According to r2SCAN, CNb2Sb in P63/mmc (on the lattice of Hf2CSb) has an average nearest-neighbour interatomic distance of 2.456 Å and a mean bond length between the Nb site and its 3 nearest neighbours of 2.257 Å. According to r2SCAN, Mo5Ti3(010) surface in C2/m (9.0 Å film) has an average nearest-neighbour interatomic distance of 2.650 Å, a slab thickness between the outermost nuclei of 6.825 Å and a min. internuclear distance of 2.622 Å. At the PBEsol level, Ag2AlGaMg12 in Cmmm (+1% biaxial strain in the (001) plane, other dimensions held) shows an average nearest-neighbour interatomic distance of 2.957 Å, a minimum first-shell distance around Al of 2.909 Å and a longest Al–neighbour distance in the first coordination sphere of 3.243 Å. According to r2SCAN, As4B3Ga3Sb2 in P3m1 (-3.6% biaxial strain in the (0001) plane, other dimensions held) has an average nearest-neighbour interatomic distance of 2.234 Å and a longest Sb–neighbour distance in the first coordination sphere of 2.498 Å. According to r2SCAN, C2GaGeMo4(11-20) surface in P-6m2 (6.2 Å film) has an average nearest-neighbour interatomic distance of 2.188 Å, a slab thickness between the outermost nuclei of 5.000 Å and a min. internuclear distance of 1.996 Å. At the r2SCAN level, Ga4SSb2Sn in I-42m (on the lattice of Ga4SnSb2Se) shows an average nearest-neighbour interatomic distance of 2.574 Å and a mean bond length between the S site and its 4 nearest neighbours of 2.520 Å. At the r2SCAN level, AlPdRhZn in P4mm (on the lattice of RhPdZnGa) shows an average nearest-neighbour interatomic distance of 2.592 Å and a mean bond length between the Al site and its 14 nearest neighbours of 2.777 Å. At the HSE06 level, 8H-CSi in P63mc (-2.4% biaxial strain in the (11-20) plane, other dimensions held) shows an average nearest-neighbour interatomic distance of 1.846 Å, a minimum first-shell distance around C of 1.845 Å and a longest C–neighbour distance in the first coordination sphere of 1.859 Å. According to r²SCAN+D3(BJ), MgTe in R-3m (+1% biaxial strain in the (0001) plane, other dimensions held) has an average nearest-neighbour interatomic distance of 2.797 Å, a minimum first-shell distance around Mg of 2.797 Å and a longest Mg–neighbour distance in the first coordination sphere of 2.879 Å. At the r2SCAN level, AlGaN2 in R-3m (+3% shear strain between [0001] and [1-100]) shows an average nearest-neighbour interatomic distance of 2.028 Å, a minimum first-shell distance around Ga of 2.058 Å and a longest Ga–neighbour distance in the first coordination sphere of 2.117 Å. At the r2SCAN level, the (010) surface of HfNb3CN2 in Imm2 (11.1 Å film) shows an average nearest-neighbour interatomic distance of 2.141 Å, a slab thickness between the outermost nuclei of 9.200 Å and a min. internuclear distance of 2.068 Å. At the r2SCAN level, C2Si2TaV3 in P3m1 (on the lattice of TaV3Ga2C2) shows an average nearest-neighbour interatomic distance of 2.217 Å and a mean bond length between the Si site and its 12 nearest neighbours of 2.829 Å. According to HSE06, Ge2P3SbZn2 in C2 (-3.6% uniaxial strain along [010], other dimensions held) has an average nearest-neighbour interatomic distance of 2.361 Å, a minimum first-shell distance around Sb of 2.564 Å and a longest Sb–neighbour distance in the first coordination sphere of 2.571 Å. According to HSE06, Ag2Ba2Se5Th(100) surface in C2/m (19.0 Å film) has an average nearest-neighbour interatomic distance of 2.779 Å, a slab thickness between the outermost nuclei of 17.11 Å and a min. internuclear distance of 2.593 Å. At the PBEsol level, MnSbTe(001) surface in P21/c (5.9 Å film) shows an average nearest-neighbour interatomic distance of 2.628 Å, a slab thickness between the outermost nuclei of 4.261 Å and a min. internuclear distance of 2.575 Å. According to r2SCAN, Ni2CuSn in I4/mmm (+2% biaxial strain in the (001) plane, other dimensions held) has an average nearest-neighbour interatomic distance of 2.625 Å, a minimum first-shell distance around Cu of 2.625 Å and a longest Cu–neighbour distance in the first coordination sphere of 2.782 Å. At the r2SCAN level, B2CuZr2 in Cmmm (on the lattice of Ti2CuB2) shows an average nearest-neighbour interatomic distance of 2.094 Å and a mean bond length between the Zr site and its 6 nearest neighbours of 2.386 Å. At the r2SCAN level, Au2CaSe2 in P-3m1 (on the lattice of CaAg2Se2) shows an average nearest-neighbour interatomic distance of 2.753 Å and a mean bond length between the Au site and its 7 nearest neighbours of 2.824 Å. According to r2SCAN, Be2HgSe3TeZn in Cm (+1.6% biaxial strain in the (001) plane, other dimensions held) has an average nearest-neighbour interatomic distance of 2.417 Å, a minimum first-shell distance around Be of 2.275 Å and a longest Be–neighbour distance in the first coordination sphere of 2.525 Å. At the r2SCAN level, Al5RhW4 in P4/m (on the lattice of Ru4RhAl5) shows an average nearest-neighbour interatomic distance of 2.504 Å and a mean bond length between the W site and its 8 nearest neighbours of 2.614 Å. At the r²SCAN+D3(BJ) level, Mo3S6Te2Ti in P3m1 (+1.6% biaxial strain in the (0001) plane, other dimensions held) shows an average nearest-neighbour interatomic distance of 2.479 Å, a minimum first-shell distance around Te of 2.710 Å and a longest Te–neighbour distance in the first coordination sphere of 2.714 Å. At the PBEsol level, FePtPdNi in Pmm2 (-3.6% biaxial strain in the (100) plane, other dimensions held) shows an average nearest-neighbour interatomic distance of 2.509 Å, a minimum first-shell distance around Ni of 2.455 Å and a longest Ni–neighbour distance in the first coordination sphere of 2.619 Å. According to HSE06, Br5Cs2MoO in I4mm (+3% biaxial strain in the (001) plane, other dimensions held) has an average nearest-neighbour interatomic distance of 2.684 Å, a minimum first-shell distance around Cs of 3.927 Å and a longest Cs–neighbour distance in the first coordination sphere of 4.078 Å. At the HSE06 level, Ca2O4Zr(010) surface in Pbam (4.9 Å film) shows an average nearest-neighbour interatomic distance of 2.103 Å, a slab thickness between the outermost nuclei of 3.529 Å and a min. internuclear distance of 2.058 Å.